DFT results

r2SCAN+U run on orthorhombic V₃O₅F (No. 31) finished: average electron effective mass = 3.50 m₀